With DFT (PBEsol), we obtain for LiSr2O6I (R-3) a lowest zone-centre optic mode frequency (negative when imaginary) of 33.78 cm-1, an orientationally averaged electronic relative permittivity ε_r,∞ of 3.674, a zero-frequency electronic refractive index (directional average) of 1.917 and an optical birefringence (extraordinary minus ordinary) of -0.004. With PET-OMat-S+D3(BJ) (machine-learned potential), we obtain for CuTl3P2Te2 (P-4m2, tetragonal) a lowest zone-centre optic mode frequency (negative when imaginary) of 27.66 cm-1. Calculations on Ti3Ge (Pm-3n, cubic) with PET-OMat-S (machine-learned potential) yield a lowest zone-centre optic mode frequency (negative when imaginary) of 125.1 cm-1. With DFT (r2SCAN), we obtain for Ca4Mg2Sb3As (Cm, monoclinic) (on the lattice of Sr4Mg2Sb3As) a lowest zone-centre optic mode frequency (negative when imaginary) of 61.32 cm-1, an orientationally averaged electronic relative permittivity ε_r,∞ of 8.514 and a zero-frequency electronic refractive index (directional average) of 2.918.